Calculated properties

Q: What does r2SCAN+rVV10 give for Ba3InAs3 (space group Pnma)?
A: The G-modulus is 20.0 GPa, the Young's modulus is 50.3 GPa, the Poisson's ratio (μ) is 0.26, the crystal density is 5.36 g/cm3, the bulk modulus is 34.1 GPa and the universal anisotropy is 0.17.

In experiments on Ca2Fe2O5 (Pnma), the density is 4.02 g/cm³ (single crystal, X-ray density, X-ray diffraction).
Q: What does r2SCAN+U give for Ca2Fe2O5 (dicalcium ferrite) (space group Ima2, #46)?
A: The G-modulus is 63.0 GPa, the Young's modulus is 164 GPa, the Poisson's ratio (μ) is 0.30, the crystal density is 4.04 g/cm3, the bulk modulus is 136 GPa and the universal anisotropy is 0.09.

Task: estimate the DFT (r2SCAN) result for NiV11O18 (space group P1).
Answer: G-modulus 74 GPa and Young's modulus 199 GPa

Task: estimate the DFT-PBEsol result for Ti4NbCN4 (space group R3m).
Answer: G-modulus 194 GPa and Young's modulus 480 GPa

Q: What does DFT (r2SCAN) give for Mn2FeZnN (space group P4/mmm, #123)?
A: The G-modulus is 79.7 GPa, the Young's modulus is 202 GPa, the Poisson's ratio (μ) is 0.27, the crystal density is 6.88 g/cm3, the bulk modulus is 142 GPa and the universal anisotropy is 0.13.

Q: What does r2SCAN+rVV10 give for HfSnSe3 (space group Pnma, #62)?
A: The G-modulus is 17.8 GPa, the Young's modulus is 44.2 GPa, the Poisson's ratio (μ) is 0.24, the crystal density is 6.61 g/cm3, the bulk modulus is 26.5 GPa and the universal anisotropy is 1.5.

Task: estimate the r2SCAN+rVV10 result for Mg5Ta3N8 (space group R-3m, #166).
Answer: G-modulus 161 GPa and Young's modulus 386 GPa

Q: What does r2SCAN+U give for KCaCuMg2V3O12 (space group C2/c, #15)?
A: The G-modulus is 41.6 GPa and the Young's modulus is 109 GPa.

Task: estimate the DFT (r2SCAN) result for MgZn2AlN3 (space group R3m).
Answer: G-modulus 82 GPa and Young's modulus 210 GPa

Q: What does r2SCAN+U give for BaV4O9 (space group P4/n, #85)?
A: The G-modulus is 33 GPa and the Young's modulus is 81 GPa.

Task: estimate the DFT (r2SCAN) result for BaHgSn (space group P63/mmc).
Answer: G-modulus 24.8 GPa, Young's modulus 60.6 GPa, Poisson's ratio (μ) 0.22, crystal density 7.39 g/cm3, bulk modulus 34.0 GPa and universal anisotropy 0.44

Task: estimate the DFT (r2SCAN) result for V3Rh2Ir3 (space group Immm).
Answer: G-modulus 132 GPa, Young's modulus 343 GPa, Poisson's ratio (μ) 0.30, crystal density 14.2 g/cm3, bulk modulus 282 GPa and universal anisotropy 0.87

Q: What does DFT (r2SCAN) give for Mo2O3 (molybdenum(III) oxide) (space group R-3c, #167)?
A: The G-modulus is 169 GPa and the Young's modulus is 426 GPa.

Task: estimate the DFT (r2SCAN) result for Gd2Mn2Ni5Cu3 (space group Cmcm, #63).
Answer: G-modulus 63 GPa and Young's modulus 163 GPa

Task: estimate the DFT (r2SCAN) result for V5PdPt4 (space group P4/mmm, #123).
Answer: G-modulus 124 GPa, Young's modulus 310 GPa, Poisson's ratio (μ) 0.25, crystal density 13.3 g/cm3, bulk modulus 210 GPa and universal anisotropy 1.1

In the lab, Ga2O3 (β, C2/m) shows a shear modulus of 88 GPa (single crystal) and a Young's modulus of 261 GPa (single crystal, thin suspended crystal, nanomechanical resonator).
Task: estimate the r2SCAN+rVV10 result for Ga2O3 (gallium oxide) (space group Cmc21, #36).
Answer: G-modulus 32 GPa and Young's modulus 80 GPa

Q: What does DFT (r2SCAN) give for corundum-type Mg4Nb2O9?
A: The G-modulus is 80.3 GPa, the Young's modulus is 206 GPa, the Poisson's ratio (μ) is 0.29, the crystal density is 4.39 g/cm3, the bulk modulus is 160 GPa and the universal anisotropy is 0.30.

Q: What does r2SCAN+U give for FeSb2O6 (space group P42/mnm, #136)?
A: The G-modulus is 98.3 GPa, the Young's modulus is 253 GPa, the Poisson's ratio (μ) is 0.29, the crystal density is 6.36 g/cm3, the bulk modulus is 194 GPa and the universal anisotropy is 1.1.

Q: What does DFT (r2SCAN) give for Hf3C2P2 (space group P-3m1, #164)?
A: The G-modulus is 106 GPa and the Young's modulus is 266 GPa.

Q: What does DFT (r2SCAN) give for SmCuS2 (space group P21/c)?
A: The G-modulus is 44.0 GPa, the Young's modulus is 112 GPa, the Poisson's ratio (μ) is 0.28, the crystal density is 5.97 g/cm3, the bulk modulus is 83.3 GPa and the universal anisotropy is 0.30.

Task: estimate the DFT (r2SCAN) result for Ca6AuIn2 (space group P42/mnm, #136).
Answer: G-modulus 21.0 GPa, Young's modulus 51.5 GPa, Poisson's ratio (μ) 0.23, crystal density 3.95 g/cm3, bulk modulus 31.4 GPa and universal anisotropy 0.17

Q: What does DFT (r2SCAN) give for Y6Mg23Ge (space group Fm-3m, #225)?
A: The G-modulus is 24.3 GPa, the Young's modulus is 61.6 GPa, the Poisson's ratio (μ) is 0.27, the crystal density is 2.64 g/cm3, the bulk modulus is 44.3 GPa and the universal anisotropy is 1.6.

Q: What does DFT (r2SCAN) give for tetragonal diiron boride?
A: The G-modulus is 138 GPa.

Task: estimate the DFT (r2SCAN) result for HfCoAs (space group Pnma).
Answer: G-modulus 101 GPa, Young's modulus 257 GPa, Poisson's ratio (μ) 0.28, crystal density 11.8 g/cm3, bulk modulus 194 GPa and universal anisotropy 0.12

Task: estimate the r2SCAN+U result for VP2O6 (space group C2/c, #15).
Answer: G-modulus 54.9 GPa, Young's modulus 137 GPa, Poisson's ratio (μ) 0.24, crystal density 3.30 g/cm3, bulk modulus 87.3 GPa and universal anisotropy 1.1

Task: estimate the DFT (r2SCAN) result for ZnMnInS4 (space group Imma).
Answer: G-modulus 21.0 GPa, Young's modulus 57.8 GPa, Poisson's ratio (μ) 0.38, crystal density 4.31 g/cm3, bulk modulus 79.7 GPa and universal anisotropy 11

Q: What does r2SCAN+rVV10 give for La4PtTe2Se (space group P2/m, #10)?
A: The G-modulus is 27.9 GPa, the Young's modulus is 72.7 GPa, the Poisson's ratio (μ) is 0.31, the crystal density is 7.25 g/cm3, the bulk modulus is 62.2 GPa and the universal anisotropy is 0.90.

Q: What does DFT (r2SCAN) give for SrRhZn3 (space group P4/nmm, #129)?
A: The G-modulus is 22.6 GPa, the Young's modulus is 60.5 GPa, the Poisson's ratio (μ) is 0.34, the crystal density is 6.24 g/cm3, the bulk modulus is 59.3 GPa and the universal anisotropy is 2.2.

Q: What does r2SCAN+rVV10 give for ordered Hg0.5Cd0.5Se (space group Cm, #8)?
A: The G-modulus is 13.0 GPa, the Young's modulus is 36.0 GPa, the Poisson's ratio (μ) is 0.39, the crystal density is 6.81 g/cm3, the bulk modulus is 53.3 GPa and the universal anisotropy is 0.31.

Q: What does r2SCAN+U give for ferrous pseudobrookite (iron dititanate)?
A: The G-modulus is 66.0 GPa, the Young's modulus is 177 GPa, the Poisson's ratio (μ) is 0.34, the crystal density is 4.14 g/cm3, the bulk modulus is 184 GPa and the universal anisotropy is 0.22.

Task: estimate the DFT (r2SCAN) result for Rh5GeSi2 (space group Pbam, #55).
Answer: G-modulus 75 GPa and Young's modulus 199 GPa

Task: estimate the DFT (r2SCAN) result for Tb2Fe14Ga3C2 (space group C2/m).
Answer: G-modulus 69 GPa and Young's modulus 176 GPa